First-principles data

* Cs3As2F9 (P-3m1): r²SCAN (remark: has imaginary modes; without LO-TO splitting) top zone-centre optical mode 550 cm⁻¹
* Bi<sub>2</sub>DyO<sub>4</sub>Cl (No. 123): r²SCAN average vibrational frequency of the dysprosium atoms 130 cm⁻¹, average vibrational frequency of the bismuth atoms 116 cm⁻¹, average vibrational frequency of the oxygen atoms 399 cm⁻¹, average vibrational frequency of the chlorine atoms 117 cm⁻¹
* lanthanum iron platinum silicide La<sub>2</sub>FePtSi<sub>4</sub> (No. 38): r²SCAN slope of ln(magnetic moment) vs. ln(volume) 1.14
* Sr<sub>3</sub>Ba<sub>2</sub>Ge<sub>3</sub>Si<sub>4</sub> (No. 189): r²SCAN reflectance dip wavelength 630 nm, reflectivity at the dip wavelength 34 %
* Au(001)–andalusite-structured Al<sub>2</sub>SiO<sub>5</sub>(101) interface: r²SCAN+rVV10 vertical distance across the interface 1.53 Å
* beta-Li<sub>3</sub>PO<sub>4</sub> (No. 31), oxygen vacancy (V<sub>O</sub>), crystallographic site 2a located at 0, 0.82, 0.83: r²SCAN with HSE06 band edges (remark: further charges may be stable) no. of unpaired electrons for defect charge +2 0.00, no. of unpaired electrons for defect charge +1 1, no. of unpaired electrons for defect charge 0 0.00
* LaSc5O9 (Cm): GGA-PBEsol minimum optical phonon frequency ω<sub>min</sub> at the Γ point (imaginary modes negative) 95.40 cm⁻¹, mean high-frequency relative permittivity 5.062, polarization-averaged long-wavelength refractive index 2.250
* LaPtIn (P-62m): r²SCAN reflectance dip wavelength 410 nm, reflectivity at the dip wavelength 40 %
* amorphous zirconium titanium niobium tellurium oxide (Zr<sub>0.64</sub>Ti<sub>0.08</sub>Nb<sub>0.06</sub>Te<sub>0.22</sub>O<sub>2.03</sub>): r²SCAN+rVV10 (remark: a learned potential made the glass) Cahill minimum lattice thermal conductivity at 300 K 0.94 W/(m K), high-temperature limit of the Cahill-Pohl minimum thermal conductivity 1.1 W/(m K), longitudinal acoustic velocity 5.09 km s⁻¹, shear sound velocity 2.77 km s⁻¹
* potassium silver indium chloride KAg<sub>2</sub>InCl<sub>6</sub> (No. 146): r²SCAN + SOC r2SCAN E<sub>g</sub> w/ SOC 2.25 eV
* Sr<sub>3</sub>CoC<sub>3</sub>N<sub>3</sub> (No. 176), hydrogen interstitial (H<sub>i</sub>), defect formation energy minimized over growth conditions: r²SCAN with HSE06 band edges (remark: further charges may be stable) formation energy ΔE<sub>f</sub> with the Fermi level at the center of the bandgap 0.51 eV
* mercury fluoride HgF<sub>2</sub> (No. 62): LDA electron effective mass m* 0.22 m_0
* potassium thallium lead chloride KTlPb<sub>2</sub>Cl<sub>8</sub> (No. 10): r²SCAN + SOC spin splitting of the valence band 0.00 meV, spin-splitting coefficient α<sub>VB</sub> 0.00 eV Å, energy separation of the spin-split conduction bands 0.00 meV, spin-splitting coefficient α<sub>CB</sub> 0.00 eV Å
* intermetallic Th<sub>6</sub>Mg<sub>23</sub> (No. 225), (111) surface plane, 3 Th termination above 3 Mg: r²SCAN E<sub>vac</sub> − E<sub>F</sub> 3.61 eV
* intermetallic Mn<sub>7</sub>Co (No. 229), neutral cobalt vacancy (V<sub>Co</sub>), cobalt chemical potential at its upper limit: r²SCAN E<sub>form</sub> 1.38 eV
* Al<sub>4</sub>BSb<sub>5</sub> (No. 119): r²SCANh computed direct gap E<sub>g</sub>,dir 0.894 eV